[r²SCAN] CaYGaGe in Amm2, orthorhombic: intraband plasma frequency = 2.83 eV, rms band velocity at the Fermi level = 3.82 ×10⁵ m/s, λ × ρ0 = 25.2 ×10⁻¹⁶ Ω m², minimum plasma frequency = 2.24 eV, largest principal plasma frequency = 3.11 eV, figure of merit ρλ along the optimal transport axis = 21.8 ×10⁻¹⁶ Ω m²
[r²SCAN] V4CrFe in C2/m: intraband plasma frequency = 4.76 eV, rms band velocity at the Fermi level = 4.46 ×10⁵ m/s, λ × ρ0 = 10.2 ×10⁻¹⁶ Ω m², minimum plasma frequency = 3.56 eV, largest principal plasma frequency = 5.33 eV, figure of merit ρλ along the optimal transport axis = 8.24 ×10⁻¹⁶ Ω m²
[r²SCAN] WNi8Ir2 in P-1: intraband plasma frequency = 2.51 eV, rms band velocity at the Fermi level = 1.73 ×10⁵ m/s, λ × ρ0 = 15.3 ×10⁻¹⁶ Ω m², minimum plasma frequency = 2.15 eV, largest principal plasma frequency = 2.83 eV, figure of merit ρλ along the optimal transport axis = 12.8 ×10⁻¹⁶ Ω m²
[r²SCAN] Y2RuSn2 in C2/m, monoclinic: intraband plasma frequency = 2.73 eV, rms band velocity at the Fermi level = 3.98 ×10⁵ m/s, λ × ρ0 = 29.3 ×10⁻¹⁶ Ω m², minimum plasma frequency = 1.65 eV, largest principal plasma frequency = 3.90 eV, figure of merit ρλ along the optimal transport axis = 15.9 ×10⁻¹⁶ Ω m²
[r2SCAN+rVV10] Ba6PTe2I3 in C2/m, monoclinic: intraband plasma frequency = 2.84 eV, rms band velocity at the Fermi level = 5.84 ×10⁵ m/s, λ × ρ0 = 36.6 ×10⁻¹⁶ Ω m², minimum plasma frequency = 2.61 eV, largest principal plasma frequency = 2.95 eV, figure of merit ρλ along the optimal transport axis = 34.0 ×10⁻¹⁶ Ω m²
[r²SCAN] Ca8Pt2Ag in Cm: intraband plasma frequency = 2.61 eV, rms band velocity at the Fermi level = 3.25 ×10⁵ m/s, λ × ρ0 = 25.5 ×10⁻¹⁶ Ω m², minimum plasma frequency = 2.50 eV, largest principal plasma frequency = 2.71 eV, figure of merit ρλ along the optimal transport axis = 23.8 ×10⁻¹⁶ Ω m²
[r²SCAN] CrCo5 in Cm, monoclinic: intraband plasma frequency = 4.61 eV, rms band velocity at the Fermi level = 3.19 ×10⁵ m/s, λ × ρ0 = 8.02 ×10⁻¹⁶ Ω m², minimum plasma frequency = 3.80 eV, largest principal plasma frequency = 5.07 eV, figure of merit ρλ along the optimal transport axis = 6.34 ×10⁻¹⁶ Ω m²
[r²SCAN] SrCuSi3 in I4mm, tetragonal: intraband plasma frequency = 5.34 eV, rms band velocity at the Fermi level = 10.3 ×10⁵ m/s, λ × ρ0 = 19.6 ×10⁻¹⁶ Ω m², minimum plasma frequency = 2.27 eV, largest principal plasma frequency = 6.34 eV, figure of merit ρλ along the optimal transport axis = 14.4 ×10⁻¹⁶ Ω m²